Computed values

formula, space group, case, method, mean atomic volume [A^3/atom]
HfZnP, C2/c, -, r2SCAN+rVV10, 17
Mg6SeS5, C2/m, -, r²SCAN, 18
TiNi2, I4/mmm, -, r²SCAN, 12
Fe2Si3, P-4c2, -, r²SCAN, 12
TaTiB4, P6/mmm, -, GGA-PBEsol, 9
Pb6IrO12, R-3, -, r²SCAN, 14
K2HgSnS4, C2, -, MACE-MPA-0 (machine-learned potential), 29
Y4ZnAl12, Im-3m, -, r²SCAN, 19
InAlSiO5, Pnma, -, r²SCAN, 11
Ca4MnO5, I4/m, -, r2SCAN+U, 13
Mg4Sc6HfZr, I4/mmm, +1% biaxial strain in the (001) plane, HSE, 24
TaCoNi4, P6/mmm, -, r²SCAN, 12